With r2SCAN with HSE06 band edges, we obtain for an As substitutional on Dy (As_Dy) in cubic Dy2O3 (site 8a at 0 0 0) a PL band width W(300 K) for hole capture by the -2 state of 0.62 eV.